Simulation summary

the La-Al compound La$_3$Al$_4$ (Immm) was studied in DFT (r2SCAN), where its total magnetic moment per formula unit equals 0.00 μB.
rubidium tetraperoxoniobate (I$\bar{4}$2m) was studied in r²SCAN+rVV10, where its magnetic moment equals 0.00 μB/formula unit.
Cr4NiGaS8 (F-43m) was studied in DFT (LDA) (remark: other calculations of this phase find no net moment), where its magnetic moment per formula unit equals 10.74 μB.
tetragonal CsTa28Nb16Bi8 (#123) was studied in DFT (r2SCAN), where its total magnetic moment equals 0.00 μB per formula unit.
Hf$_2$TaMoS$_4$Se$_4$ (C2/m) was studied in DFT (LDA) (remark: not the ground state), where its magnetic moment equals 0.00 μB per formula unit.
Within rSCAN, NiSnV$_2$O$_8$ (nickel tin vanadium oxide) (C2/m) (remark: another spin order may be lower) is found to have a total spin moment of 2.00 μB per formula unit.
CoS2 (Pa-3) was studied in r²SCAN-L, where its total spin moment equals 1.00 μB per formula unit.
KNi$_2$F$_5$ (potassium nickel fluoride) (Imma) was studied in PBE+U (remark: another spin order may be lower), where its total magnetic moment per formula unit equals 4.0 μB.